orthorhombic LaYO3 in Pnma, (100) surface, 9.1 Å film; vdW-DF-cx; surface electron affinity χ: 1.82 eV
tetragonal KN3 in I4/mcm; DFT (PBEsol); lowest zone-center optical phonon frequency (negative if imaginary): 93.18 1/cm; mean clamped-ion dielectric constant: 2.602; direction-averaged n(0): 1.613; birefringence Δn (n_e − n_o): -0.238 [expt.: electronic permittivity = 2.3, size of the birefringence = 0.14 (at 589 nm, approximate value)]
Au2HgAsP in Cmc21; a fit to the RPA's screening (on r2SCAN's bands); range-separation parameter μ: 1.26 Å⁻¹
KNaTl2I4 in P2/m; r2SCAN+rVV10; conduction-band effective mass: 0.56 m0
NiCu2Al3 in Cmmm; hybrid DFT (HSE06); electronic DOS in a window of about ±0.2 eV centered on the Fermi energy: 0.167 states/eV per atom
PtCu4 in I4/mmm, (101) face, 10.8 Å slab; BEEF-vdW; electronic DOS in a window of about ±0.2 eV centered on the Fermi energy: 0.361 states/eV per atom
TiNbPdAl in P4mm; DFT (r2SCAN); 3d orbital population per Ti atom (occupied states): 2.8; normalized first moment of the occupied Ti 3d projected density of states about E_F: -1.45 eV; 4d orbital population per Nb atom (occupied states): 4.4; normalized first moment of the occupied Nb 4d projected density of states about E_F: -1.87 eV; 4d orbital population per Pd atom (occupied states): 9.3; normalized first moment of the occupied Pd 4d projected density of states about E_F: -4.02 eV
AuGeP in Cc; r2SCAN+rVV10; elastic shear modulus: 49 GPa; Young modulus: 126 GPa
Li2AgBiS4 in I-42m; RPA@r2SCAN; ΔH_f: -0.66 eV atom⁻¹
MnSnO4 in I41md; r2SCAN+U; incompressibility: 218 GPa
C30H24MnN4O8 in P-1; r2SCAN+rVV10; energy above hull (E_hull): 171 meV atom⁻¹; cohesive energy of the solid: 5.27 eV atom⁻¹; crystallographic density D_x: 1.61 g/cm3
Pb3ZnS2Te2 in R3m; DFT (PBEsol); mean atomic volume: 34.5 Å³/atom
Ti2RhZn in Fm-3m; DFT (PBEsol); calculated band gap E_g: 0.00 eV
MgNi4Sb2 in R-3m; PBEsol+DMFT; maximum dynamically screened moment of a d shell in the paramagnetic state: 0.098 μB; maximum instantaneous local moment of a d shell: 0.987 μB; m*/m_band: 1.516
ZrPd2Ag in I4/mmm; hybrid DFT (HSE06); calculated band gap E_g: 0.00 eV
rhodium diarsenide in P21/c, rhodium vacancy (V_Rh), in the growth limit that most favours this defect; r2SCAN with HSE06 band edges; formation energy in the 0 charge state with the Fermi level at the valence band maximum: 3.46 eV; formation energy in the -2 charge state with the Fermi level at the valence band maximum: 4.10 eV; formation energy in the -3 charge state with the Fermi level at the valence band maximum: 4.97 eV
B2 HfRu in Pm-3m; r2SCAN + spin-orbit coupling (remark: The undoped crystal's own electrons and holes change the coefficient by 10 μV/K or more up to 10²¹ per cm³ at 300 K, up to 10²¹ at 600 K and up to 10²¹ at 900 K, and the second set's often at heavier doping and lower temperature too. Those values hang on the overlap, and on giving electrons and holes the same relaxation time); intrinsic carrier density at 300 K: 2e+21 cm^-3; intrinsic carrier density at 600 K: 2e+21 cm^-3; intrinsic carrier density at 900 K: 2.1e+21 cm^-3
Ag2S2O7 in P-1, electrons; r2SCAN + spin-orbit coupling; Seebeck coefficient at 300 K and a carrier concentration of 1e+18 cm⁻³: -405 μV/K; Seebeck coefficient at 300 K and a carrier concentration of 1e+19 cm⁻³: -215 μV/K; Seebeck coefficient at 300 K and a carrier concentration of 1e+20 cm⁻³: -69 μV/K
Nb2Ni2SiGe in Imma; DFT (PBEsol); ΔH_f: -0.64 eV atom⁻¹
LaAuO in P4/nmm, holes; HSE06 + spin-orbit coupling; (S²σ/τ)_max at T = 300 K subject to abs(S) ≥ 100 μV/K: 7.3 ×10¹⁰ W/(m K² s)
Nd7MnBr12 in R-3; r2SCAN+rVV10; mean Bader atomic volume of neodymium: 21.9 Å³; mean Bader atomic volume of manganese: 33.0 Å³; mean Bader atomic volume of bromine: 39.7 Å³
LaMn2GeSi in I4mm, ferromagnetic configuration; WC (remark: doubtful: it includes the strain energy of another functional's geometry); ΔH_f: -0.52 eV atom⁻¹
Ba4Bi2S in I4/mmm, at 1.5 GPa; hybrid DFT (HSE06) (remark: doubtful: two programs disagree under PBEsol); conduction-band effective mass: 0.27 m0
Al2(CN2)3 in R-3c, at T = 600 K; DFT (r2SCAN); a-axis phonon thermal conductivity κ_ph: 5.6 W/(m K); κ_ph ∥ b: 5.6 W/(m K); lattice thermal conductivity κ_l in the c direction: 8.8 W/(m K)